DFT results

MnAu3In [#11] / r²SCAN / atomic volume 18.8 Å³ per atom
KBS2 [#167], n-type carriers / r²SCAN with spin–orbit coupling / max. power factor/τ (T = 300 K) 14 ×10¹⁰ W/(m K² s) / max. power factor/τ (T = 600 K) 17 ×10¹⁰ W/(m K² s) / max. power factor/τ (T = 900 K) 17 ×10¹⁰ W/(m K² s)